formula, symmetry, theory, calculated band gap [eV]
VTa2, I4/mmm, HSE06, 0.0